{"formula": "Ba2NI", "sg": "P-3m1", "xc": "r²SCAN+rVV10", "ρ [g/cc]": 5.63, "cohesion energy [eV per atom]": 3.99}
{"formula": "MgCdGe2As4", "sg": "I-4, tetragonal", "case": "superlattice, 1/1 stacking", "xc": "SCAN", "me* [m0]": 0.05}